Calculated properties

* As₆O₄Se₅ (No. 31), Zr dopant on an As site (Zr(As)): the study of a defect in HSE06 (in r2SCAN+rVV10's lattice) Zr's donor level below the conduction-band bottom, by HSE06 1.00 eV, defect's acceptor level by HSE06, above the valence-band top 1.57 eV, defect's deepest level by HSE06, from the nearer band edge 1.00 eV